Calculated properties

Ag6InGa8 (space group R-3), neutral In-on-Ga antisite (10-fold site), 30-atom cell, from the pure elements by PET-MAD-S 1.6 (machine-learned potential) → formation enthalpy 0.10 eV
orthorhombic zirconium aluminum antimonide (ZrAlSb<sub>2</sub>) (space group Amm2, orthorhombic) by r2SCAN → C<sub>11</sub> 141 GPa, C<sub>12</sub> 69.1 GPa, C<sub>13</sub> 51.4 GPa, C<sub>22</sub> 152 GPa, C<sub>23</sub> 26.7 GPa, C<sub>33</sub> 151 GPa
chalcopyrite MgSnP<sub>2</sub> by HSEsol (remark: without LO-TO splitting) → highest Γ-point phonon frequency 374 cm⁻¹
monoclinic CaMgCu intermetallic (space group P2<sub>1</sub>/c, monoclinic) by HSE06 → mean density of states in a window of roughly ±0.4 eV centred on E<sub>F</sub> 0.468 states/eV per atom